First-principles data

Q: What does r2SCAN+U give for actinium nickel technetium oxide (AcNiTcO6) (#149)?
A: The mean electron mass is 0.83 electron masses.

Task: estimate the DFT-r2SCAN result for Ag2Cu2TeO6 (#12).
Answer: bulk over shear modulus 2.25, longitudinal sound speed 3.79 km/s, transverse sound speed 2.00 km/s, mean sound speed 2.24 km/s, Debye temperature 279 K and minimum lattice thermal conductivity 0.76 W/(m K)